Calculated properties

When Nb3TaVN5 [No. 8] (+1% biaxial strain in the (001) plane) is calculated with r²SCAN, the volume is 10.6 Å³ per atom.

We ran r²SCAN on VFe2Ir [P4/mmm] and found that its volume is 12.8 Å³ per atom.